crystal	space group	system	method	remark	result
AgCdSc2	P4/mmm, no. 123	with the lattice vectors of CdY2Ag	DFT (PBEsol)	-	lowest zone-center optical phonon frequency (negative if imaginary) 57.36 cm⁻¹
L21 AlCo2Ta	-	-2.25% [110] uniaxial strain, lateral dimensions fixed	r2SCAN meta-GGA	-	lowest zone-center optical phonon frequency (negative if imaginary) 206.9 cm⁻¹
Sr6SnGeNF	F-43m	on the lattice of Sr6SnPbNF	r2SCAN meta-GGA	-	lowest zone-center optical phonon frequency (negative if imaginary) -38.34 cm⁻¹
V5Ge	Cmmm	at 15 GPa	r2SCAN meta-GGA	-	lowest zone-center optical phonon frequency (negative if imaginary) 143.2 cm⁻¹
LaSc2O4I	P4/mmm	-	DFT (PBEsol)	-	lowest zone-center optical phonon frequency (negative if imaginary) -45.12 cm⁻¹
AuInO4Ra2	P4/mmm, no. 123	+0.75% biaxial strain parallel to (110)	DFT (PBEsol)	-	lowest zone-center optical phonon frequency (negative if imaginary) 54.34 cm⁻¹
C5Mo2Si3	R3m, no. 160	+2% biaxial strain parallel to (0001)	PET-OMat-S (machine-learned potential)	-	lowest zone-center optical phonon frequency (negative if imaginary) 57.21 cm⁻¹
PbSr3Te4	P4/mmm, no. 123	-	r2SCAN meta-GGA	-	lowest zone-center optical phonon frequency (negative if imaginary) -27.15 cm⁻¹; average electronic part of the relative permittivity 8.081; long-wavelength refractive index n∞ averaged over polarisation directions 2.843
MoN	P6_3/mmc, no. 194	-	vdW-DF3-opt1	-	lowest zone-center optical phonon frequency (negative if imaginary) 114.4 cm⁻¹
Ge2Se3	R-3m, no. 166	-	DFT-LDA	-	lowest zone-center optical phonon frequency (negative if imaginary) 57.86 cm⁻¹
Br4Cu2Zn	P-42m, no. 111	pressurized to 3 GPa	PBEsol+D3(BJ)-ATM	-	lowest zone-center optical phonon frequency (negative if imaginary) 42.30 cm⁻¹
N2ScTi2	Immm, no. 71	-	MACE-MPA-0 (machine-learned potential)	-	lowest zone-center optical phonon frequency (negative if imaginary) 168.9 cm⁻¹
AsMgPSn	R3m, no. 160	-	HSE06 hybrid DFT	-	lowest zone-center optical phonon frequency (negative if imaginary) 69.39 cm⁻¹
VPt	P4/mmm	+3% biaxial strain in the (100) plane	HSE06 hybrid DFT	-	lowest zone-center optical phonon frequency (negative if imaginary) 145.4 cm⁻¹
GaInS2	R3m, no. 160	+0.5% uniaxial strain parallel to [0001]	r2SCAN+D3(BJ)	-	lowest zone-center optical phonon frequency (negative if imaginary) 20.61 cm⁻¹
Fe3MoSi2	P4/mmm, no. 123	+1.6% [001] uniaxial strain, lateral dimensions fixed	MACE-MPA-0 (machine-learned potential)	-	lowest zone-center optical phonon frequency (negative if imaginary) 92.77 cm⁻¹
CoGe2Ir	Pmn2_1, no. 31	+1% uniaxial strain parallel to [010]	DFT (PBEsol)	-	lowest zone-center optical phonon frequency (negative if imaginary) 80.53 cm⁻¹
B2CoFe2	P4/mbm, no. 127	-	DFT (PBEsol)	-	lowest zone-center optical phonon frequency (negative if imaginary) 140.0 cm⁻¹
3R-S2W	-	+6.75% [11-20]/[0001] shear strain	vdW-DF-cx	-	lowest zone-center optical phonon frequency (negative if imaginary) 292.0 cm⁻¹
AlMo2Ti	F-43m, no. 216	-	DFT (PBEsol)	-	lowest zone-center optical phonon frequency (negative if imaginary) 155.2 cm⁻¹; λep 0.765; electron mean free path λ (300 K) 1.752 nm
CdMgSeTe	I2_12_12_1, no. 24	-	DFT (PBEsol)	-	lowest zone-center optical phonon frequency (negative if imaginary) 43.71 cm⁻¹
Sr2LaFeO6	Fm-3m	on the lattice of Ba2LaFeO6	HSE06 hybrid DFT	doubtful: two programs disagree under PBEsol	lowest zone-center optical phonon frequency (negative if imaginary) -144.7 cm⁻¹
AgCdNaS4Si	I-4, no. 82	-	DFT (PBEsol)	-	lowest zone-center optical phonon frequency (negative if imaginary) 43.54 cm⁻¹; average electronic part of the relative permittivity 5.518; long-wavelength refractive index n∞ averaged over polarisation directions 2.349; linear birefringence (e-ray index minus o-ray index) -0.017
HfMg2Zn2Zr7	I4mm, no. 107	+3% [001] uniaxial strain, lateral dimensions fixed	r2SCAN meta-GGA	-	lowest zone-center optical phonon frequency (negative if imaginary) 72.83 cm⁻¹
B2HfV	Amm2, no. 38	-	DFT (PBEsol)	-	lowest zone-center optical phonon frequency (negative if imaginary) 232.1 cm⁻¹; λep 0.274; electron mean free path λ (300 K) 7.942 nm
Ba2BeN2	I4/mmm, no. 139	-1.5% uniaxial strain parallel to [100]	DFT (PBEsol)	-	lowest zone-center optical phonon frequency (negative if imaginary) 64.38 cm⁻¹
GaGeTi4	P-6m2, no. 187	with the lattice vectors of Ti4GaSn	PET-MAD-S 1.6 (machine-learned potential)	-	lowest zone-center optical phonon frequency (negative if imaginary) 101.2 cm⁻¹
Bi5Ga3In2	I-4m2, no. 119	-	PET-OMAD-S (machine-learned potential)	-	lowest zone-center optical phonon frequency (negative if imaginary) 25.06 cm⁻¹
In3AlAs4	R3m	+2.4% uniaxial strain along [11-20], other dimensions held	PET-OMat-S+D3(BJ) (machine-learned potential)	-	lowest zone-center optical phonon frequency (negative if imaginary) 35.74 cm⁻¹
Ga2Se2Te	I4_1md, no. 109	+0.5% uniaxial strain parallel to [001]	DFT (PBEsol)	-	lowest zone-center optical phonon frequency (negative if imaginary) 38.57 cm⁻¹; average electronic part of the relative permittivity 7.310; long-wavelength refractive index n∞ averaged over polarisation directions 2.704; linear birefringence (e-ray index minus o-ray index) -0.119
AlAu2Zn	P4/mmm, no. 123	-	HSE06 hybrid DFT	-	lowest zone-center optical phonon frequency (negative if imaginary) 18.60 cm⁻¹
HfTaNbC3	Imm2	-1.5% uniaxial strain along [100]	SevenNet-0 (machine-learned potential)	-	lowest zone-center optical phonon frequency (negative if imaginary) 85.49 cm⁻¹